Calculated properties

## O2 Sn1 (space group P6₂22, no. 180)
DFT (PBEsol) results
unit cell volume (Z = 3): 207.5 Å³
volume per atom: 23.06 Å³

## Ag2 Ca1 Mg4 (space group P4₂/mnm, no. 136)
DFT (r2SCAN) results
cell volume V (Z = 2): 318.1 Å³